DFT results

r2SCAN+rVV10 predicts that C$_{12}$H$_{16}$Cl$_2$CuN$_4$O$_8$ [P$\bar{1}$] has an electrons per atom (filled shells, C 2p) of 2.8, a band centre from the valence band top (filled shells, C 2p) of -5.40 eV, an electrons per atom (filled shells, O 2p) of 4.7, a band centre from the valence band top (filled shells, O 2p) of -4.10 eV, an electrons per atom (filled shells, Cl 3p) of 1.4 and a band centre from the valence band top (filled shells, Cl 3p) of -8.62 eV. HSE06 predicts that NiTlSbCl$_6$ [P312] has a calculated band gap of 3.1 eV. r2SCAN gives rhombohedral perovskite mercury titanate [R$\bar{3}$c] an elastic constant (C11) of 352 GPa, an elastic constant (C12) of 166 GPa, an elastic constant (C13) of 139 GPa, an elastic constant (C33) of 279 GPa, an elastic constant (C44) of 84.2 GPa and an elastic constant (C14) of -10.6 GPa. r2SCAN gives the (010) surface of Sr(AsF6)F [P-1] (ending in F over F) an outer atoms move out from slab middle (F) of 0.03 Å. LDA predicts that Sc3Zr [P4/mmm] (remark: without LO-TO splitting) has a highest zone-center phonon of 191 cm⁻¹. HSE06 predicts that ordered In$_{0.25}$Al$_{0.75}$N [Cm] has a calculated least direct gap of 3.50 eV and a calculated band gap with spin-orbit coupling of 3.50 eV. PBEsol gives CaInVF6 [P312] (-2.25% uniaxial strain along [0001]) (remark: doubtful: the cell isn't fully relaxed) a volume of 17 Å³ per atom. rMS-RPBEl predicts that Pt$_2$Mo$_2$Se$_5$Te$_3$ [P3m1] has a calculated band gap of 0.0 eV. Measurements on SrSO4 (celestine, Pnma) find a refractive index of 1.622. Measurements on SrSO4 (phase not stated) find a refractive index of 1.622 (orthorhombic). r2SCAN shifted to the HSE06 gap predicts that strontium sulphate (SrSO$_4$) [Cmcm] has a refractive index at 589 nm (along a) of 1.59, a refractive index at 589 nm (along b) of 1.62 and a refractive index at 589 nm (along c) of 1.59. r2SCAN gives AlLaSr$_2$O$_5$ [Fmmm] a formation energy of -3.3 eV per atom. r2SCAN gives NbSi$_2$ in contact with InP(110) an interface energy of 1.48 J/m². r2SCAN gives CaMnRuGe2 [I-4m2] (spins up-up-down) a magnetic moment of 0.2 μB per atom. r2SCAN predicts that MgGeIrO6 [P-31c] has an electron mass (in the ab plane) of 1.1 m_e and an electron mass (along c) of 12 m_e. r2SCAN+rVV10 with dielectric-dependent hybrid r2SCAN band edges gives the tetragonal CuAlSe$_2$(101)/chalcopyrite MgGeP$_2$(101) interface, lattice match 2 (remark: this method missed its lab check) a conduction offset (film less substrate) of 0.29 eV. r2SCAN predicts that Mg2TaRh5B2 [P4/mbm] has a resistivity times mean free path along worst axis of 34.3 ×10⁻¹⁶ Ω m². r2SCAN+rVV10 predicts that Pu$_2$InNaCl$_8$ [P2/m] has a magnetic moment of 0.0 μB per atom. r2SCAN gives a Rh$_4$MgSc$_3$(0001) slab [R$\bar{3}$m] a surface energy of 2.0 J/m². r2SCAN predicts that SnSmF$_7$ [P2$_1$/c] has a volume of 15 Å³ per atom. PBEsol predicts that the (110) surface of Y8Al [I4/mmm] (22.1 Å film) has a calculated band gap of 0.0 eV. N12 predicts that Sn$_2$InNi$_4$Sb [Pmm2] has a volume of 16 Å³ per atom. r2SCAN gives Na2PtSe2 [Cmc21] a nearest neighbours (Pt–Se) of 2.48 Å and a nearest neighbours (Na–Se) of 2.95 Å. r2SCAN gives a hexagonal Ir$_2$YBa$_3$O$_9$(10$\bar{1}$0) slab (outermost layer a half-occupied layer of Ba$_2$Y$_2$, subsurface O) a tensile surface stress averaged over directions of 0.6 N/m. DD-RSH-CAM predicts that Al on Sn's site in SnGe3O8 [Immm] (remark: further charges may be stable) has a zero phonon line (electron capture at charge 0) of 2.80 eV, a relaxation energy (electron capture at charge 0) of 1.58 eV, a mean phonon energy (electron capture at charge 0) of 62 meV, a lower bound on the Huang Rhys factor (electron capture at charge 0) of 25.4, a classical barrier to nonradiative capture (electron capture at charge 0) of 0.24 eV and an emission peak if radiative (electron capture at charge 0) of 1.22 eV. r2SCAN with spin–orbit coupling gives C12H13NO8 [P-1] a valence spin splitting of 0.00 meV, a valence spin splitting coefficient α of 0.00 eV Å, a conduction spin splitting of 0.00 meV and a conduction spin splitting coefficient α of 0.00 eV Å.